Simulation summary

Compound & Symmetry & Theory & Elastic shear modulus [GPa] & Young's modulus (Y) [GPa] & Poisson's ratio ν & Density [g/cc] & Bulk modulus (K) [GPa] & Universal elastic anisotropy index \\
\hline
MoBaAsO$_{6}$ & P312 & r²SCAN+U & 41.6 & 110 & 0.32 & 5.13 & 91.2 & 2.0 \\